First-principles data

Q: What does r²SCAN+rVV10 give for trigonal HgP2 (space group P-3m1, #164)?
A: The heat of formation is 0.04 eV/atom.

Q: What does r2SCAN give for hexagonal Sc3Ni2CuZn3 (space group P-62m, #189)?
A: The bulk resistivity times mean free path along the axis where the product is largest is 14.0 ×10⁻¹⁶ Ω m².

Q: What does r²SCAN+rVV10 give for monoclinic BaAg2SnSe2S2 (space group C2, #5)?
A: The mh* (∥ b) is 0.33 m0, the c-axis hole effective mass is 0.37 m0 and the mh* (⊥ bc plane) is 0.76 m0.

Q: What does r²SCAN+rVV10 give for trigonal BaCa2Te3 (space group P-3m1, #164) (at 600 K)?
A: The wavenumber below which vibrational modes carry 50% of the heat current is 48 cm^-1 and the wavenumber below which vibrational modes carry 90% of the heat current is 89 cm^-1.

Q: What does r2SCAN give for cubic ScRuRhAl (space group F-43m, #216)?
A: The first-neighbor distance r(Ru–Al) is 2.68 Å, the first-neighbor distance r(Sc–Rh) is 2.68 Å and the first-neighbor distance r(Sc–Ru) is 2.68 Å.

Q: What does r²SCAN+rVV10 give for Sr2NI (10-14) with an InTe (110) overlayer (remark: this method failed a lab check: work of separation)?
A: The work of separation is 0.64 J/m².

Task: estimate the HSE06 with spin–orbit coupling result for holes in monoclinic BiGaCl4 (space group C2/c, #15).
Answer: maximum S²σ/τ at room temperature 6.8 ×10¹⁰ W/(m K² s), maximum S²σ/τ at 600 K 8.0 ×10¹⁰ W/(m K² s) and maximum S²σ/τ at 900 K 6.6 ×10¹⁰ W/(m K² s)

Task: estimate the r2SCAN result for trigonal RhGeSbO6 (space group P-31c, #163).
Answer: Froehlich coupling parameter of the electron polaron 1.28, conduction-band polaron binding energy 105 meV, effective mass of the electron polaron 1.5 m0, Fröhlich coupling constant α for holes 1.69, binding energy E_pol of a hole polaron 139 meV and hole polaron effective mass 3.5 m0

Q: What does HSE06 give for tetragonal AlW4 (space group I4/m, #87) (remark: without LO-TO splitting)?
A: The top zone-centre optical mode is 318 cm^-1.

Q: What does r2SCAN give for cubic SrGaF6 (space group Fm-3m, #225)?
A: The average fluorine spin moment with its induced spin polarisation included is 0.17 μB.

Task: estimate the r²SCAN shifted to the HSE06 gap with spin–orbit coupling result for AgBiCl4 (space group C2/c).
Answer: threshold energy for direct absorption of 1 per micrometer 3.16 eV, computed onset–gap separation (E_onset − E_gap) 0.03 eV, threshold energy for direct absorption of 10 per micrometer 3.35 eV, direct-transition absorption coefficient α(589 nm) 0.00 per μm and ideal solar conversion efficiency of a 0.5 micron thick PV cell without phonon-assisted absorption 3.0 %

Q: What does HSE06+D3 give for trigonal zirconium tungstate (space group P-3m1, #164)?
A: The lowest ω_opt(Γ) (< 0 if imaginary) is 48.83 cm^-1.